Simulation summary

According to r2SCAN, Sr2RhZn (Amm2) has an occupation n_4d per Rh atom of 9.0, a band center ε_4d − E$_F$ of occupied Rh states of -1.68 eV, an occupation n_3d per Zn atom of 10 and a band center ε_3d − E$_F$ of occupied Zn states of -7.26 eV.